{"compound": "amorphous Si48Se29Te23", "method": "r2SCAN+rVV10", "remark": "a learned potential made the glass", "harmonic specific heat at 100 K [J/(g K)]": 0.204, "harmonic specific heat at 150 K [J/(g K)]": 0.259, "harmonic specific heat at 200 K [J/(g K)]": 0.296, "harmonic specific heat at 250 K [J/(g K)]": 0.319, "harmonic specific heat at 300 K [J/(g K)]": 0.335, "harmonic specific heat at 400 K [J/(g K)]": 0.352}
{"compound": "non-crystalline Y–Si–Al–O–N (14.5 at.% Y, 12.9 at.% Si, 11.8 at.% Al, 51.7 at.% O and 9.1 at.% N)", "method": "r2SCAN+rVV10", "remark": "a learned potential made the glass", "harmonic specific heat at 100 K [J/(g K)]": 0.210, "harmonic specific heat at 150 K [J/(g K)]": 0.332, "harmonic specific heat at 200 K [J/(g K)]": 0.431, "harmonic specific heat at 250 K [J/(g K)]": 0.510, "harmonic specific heat at 300 K [J/(g K)]": 0.573, "harmonic specific heat at 400 K [J/(g K)]": 0.661}